First-principles data

rhombohedral LaYSe2 (R-3m, #166)
functional: r2SCAN+rVV10
ħω_p (intraband, unscreened): 5.45 eV
minimum Drude plasma frequency over polarization directions: 5.34 eV
ħω of the lowest plasmon: 11.66 eV
localized surface plasmon resonance quality factor −ε1/ε2 at 633 nm: 0.90
absorptance averaged over the solar spectrum in the opaque limit: 37 %
daylight transmittance of a 10 nm film: 70 %

monoclinic MgAg2Au6 (C2/m, #12)
functional: DFT-r2SCAN
reflectance (λ = 450 nm): 57 %
reflectance (λ = 550 nm): 76 %
reflectance (λ = 633 nm): 87 %
reflectance (λ = 650 nm): 88 %

Li2Ca2US6 (C2/m)
functional: DFT-r2SCAN
V/N: 23.0 Å³ per atom

WS2/PtTe2 vdW heterojunction
functional: r2SCAN+rVV10 with HSE06 band edges
remark: this method failed a lab check: barrier for holes
valence band step from WS2 to PtTe2: 1.26 eV

rhombohedral ScFe3Co8Ga4 (R-3m, #166)
functional: DFT-r2SCAN
magnetization: 0.97 T
spin polarization at the Fermi level: 16 %

NiAs (10-10) (P63/mmc) on As2Te3 (001) (C2/m)
functional: r2SCAN+rVV10 with HSE06 band edges
remark: this method failed a lab check: a barrier's change between two metals on one substrate
n-SBH: 0.315 eV
p-SBH: 0.350 eV

orthorhombic CsEr3Se5 (Pnma, #62)
functional: r2SCAN+rVV10
distance between the nearest erbium and selenium atoms: 2.76 Å
distance between the nearest cesium and selenium atoms: 3.61 Å

CaLa2YS4 (P2/m)
functional: DFT-r2SCAN
elastic constant C11: 139 GPa
elastic constant C12: 40.6 GPa
elastic constant C13: 62.5 GPa
elastic constant C22: 138 GPa
elastic constant C23: 62.7 GPa
elastic constant C33: 121 GPa

orthorhombic Ca3B2N4 (Pnnm, #58), T = 300 K
functional: DFT-r2SCAN
phonon thermal conductivity in the a direction inside one 100 nm grain: 1.4 W m-1 K-1
lattice thermal conductivity along the b axis within a single 100 nm grain: 1.4 W m-1 K-1
κL ∥ c (within one 100 nm grain): 1.5 W m-1 K-1

monoclinic Rb2Tl2Te2Se (C2/m, #12)
functional: r2SCAN+rVV10
PDOS(EF) of thallium 6s orbitals per eV per atom of Tl: 0.025
PDOS(EF) of thallium 6p orbitals per eV per atom of Tl: 0.007
PDOS(EF) of tellurium 5s orbitals per eV per atom of Te: 0.001
PDOS(EF) of tellurium 5p orbitals per eV per atom of Te: 0.073
PDOS(EF) of selenium 4p orbitals per eV per atom of Se: 0.005

SrAgP (10-10) (P63/mmc)/MnO2 (100) (P42/mnm) junction
functional: r2SCAN+rVV10
separation work: 0.83 J/m^2
minimum distance across the interface d_min: 2.09 Å
interfacial dipole: -3.27 eV

tetragonal In4GaAl3As8 (P-4m2, #115), same cell size and shape as In4GaAl3Sb8
functional: M08-HX
calculated band gap: 1.68 eV

MoO2 (100) (P42/mnm)/CaGa2As2 (10-14) (R-3m) junction
functional: r2SCAN+rVV10
remark: this method failed a lab check: work of separation
separation work: 1.08 J/m^2

Sc4Mg2HfTaAs8 (Cmmm), interstitial H
functional: DFT-r2SCAN
H–host binding energy for a single guest atom: -0.86 eV
volume occupied by a single inserted H atom: 4.9 Å³
change in the cell's net magnetic moment due to a single hydrogen interstitial: 0.00 Bohr magnetons

α-Si3N4, B_N, at (0, 0, 0.29), Wyckoff 2a
functional: DD-RSH-CAM
luminescence band width at 300 K for capture of a hole by the defect with charge -1: 0.76 eV

monoclinic La3NiAg (C2/m, #12)
functional: DFT-r2SCAN
⟨q_Bader⟩(La): 0.87 e
⟨q_Bader⟩(Ni): -1.21 e
⟨q_Bader⟩(Ag): -1.35 e

BaMg3La2 (P4/mmm)
functional: r2SCAN+SOC
enthalpy of formation: -0.09 eV/atom

orthorhombic Ca2PdF6 (Cmce, #64), n-type conduction
functional: HSE06+SOC
remark: The electrons are so heavy that they may hop rather than move in bands, which the calculation assumes
Seebeck coefficient (1e+18 cm⁻³ doping, 300 K): -830 μV K⁻¹
Seebeck coefficient (1e+19 cm⁻³ doping, 300 K): -632 μV K⁻¹
Seebeck coefficient (1e+20 cm⁻³ doping, 300 K): -433 μV K⁻¹
Seebeck coefficient (1e+21 cm⁻³ doping, 300 K): -232 μV K⁻¹

tetragonal TiTaN (P4/nmm, #129), double counting: following, bands: r2scan, kelvin: 600
functional: r2SCAN+DMFT at 600 K
DMFT magnetic-ion character of the band-edge states (lesser of the two edge values, 0 if there is no gap or a broad band defines it): 0.00 %

hexagonal DyIr3B2 (P6/mmm, #191), n-type conduction
functional: DFT-HSE06
maximum power factor divided by relaxation time at 300 K: 2.0 ×10¹⁰ W/(m K² s)
maximum power factor divided by relaxation time at 600 K: 6.0 ×10¹⁰ W/(m K² s)
maximum power factor divided by relaxation time at 900 K: 11 ×10¹⁰ W/(m K² s)

rhombohedral SrMn3(CO3)4 (R32, #155)
functional: r2SCAN+U
remark: has imaginary modes; without LO-TO splitting
highest Γ-point phonon frequency: 1489 1/cm

monoclinic Tl3Er2TmS6 (C2/m, #12)
functional: r2SCAN+rVV10
barycentre of the filled part of the S 3p band referenced to the valence band edge Ev: -2.69 eV

galena (PbS) (Fm-3m)
functional: PBE+D3
bulk elastic modulus: 58 GPa
observed: bulk modulus 59.3 GPa (galena)

orthorhombic Cs2FeSe2 (Ibam, #72)
functional: r2SCAN+rVV10
energy above the convex hull: 25 meV atom⁻¹
cohesive energy per atom: 3.44 eV/atom
D_calc: 4.62 g/cm³

BaSrZn2SiSn (P3m1), neutral Zn interstitial, 24-atom cell
functional: r2SCAN+SOC
DOS near EF (about ±0.4 eV): 0.304 states/eV per atom

Ba3TlBr (P21/m)
functional: r2SCAN+rVV10
elastic constant C44: 9.6 GPa
elastic constant C55: 7.2 GPa
elastic constant C66: 20.5 GPa
elastic constant C15: -1.9 GPa
elastic constant C25: -0.3 GPa
elastic constant C35: -3.5 GPa

monoclinic ZrTi2Pd4As4 (Pm, #6)
functional: DFT-r2SCAN
distance between the nearest palladium and arsenic atoms: 2.44 Å
distance between the nearest titanium and arsenic atoms: 2.53 Å
distance between the nearest zirconium and arsenic atoms: 2.71 Å

orthorhombic Ti2Co2Ni (Cmcm, #63)
functional: DFT-r2SCAN
PDOS(EF) of titanium 3d orbitals per eV per atom of Ti: 0.61
PDOS(EF) of cobalt 3d orbitals per eV per atom of Co: 0.36
PDOS(EF) of nickel 3d orbitals per eV per atom of Ni: 0.39

tetragonal Fe2NiAuN (P4/mmm, #123)
functional: DFT-r2SCAN
calculated band gap: 0.00 eV

Cu2Ge (I4/mmm)
functional: DFT-r2SCAN
remark: elastically unstable
elastic constant C11: 119 GPa
elastic constant C12: 129 GPa
elastic constant C13: 106 GPa
elastic constant C33: 246 GPa
elastic constant C44: 63.2 GPa
elastic constant C66: 26.2 GPa

monoclinic Ca2FeOsO6 (P21/m, #11)
functional: r2SCAN+U
enthalpy of formation: -2.29 eV/atom

hexagonal HfZr5In3 (P63/mcm, #193)
functional: DFT-r2SCAN
bulk elastic modulus: 106 GPa